formula	space group	theory	remark	result
monoclinic NbHf2Sc3N6	C2/m	r²SCAN	metallic, and in good metals electrons carry most of the heat	B/G 1.42; longitudinal speed of sound 7.70 km s⁻¹; transverse sound velocity 4.64 km s⁻¹; mean acoustic wave velocity 5.13 km s⁻¹; ΘD 681 K; minimum lattice thermal conductivity κ_min 1.9 W/(m K)
tetragonal RuCoP	P4/nmm	r²SCAN	-	net spin moment 0.62 μ_B/atom